Computed values

formula & method & interface energy [J/m²] \\
\hline
Ga₂AsSb(001)/Ni₂In interface & r2SCAN meta-GGA & 0.35 \\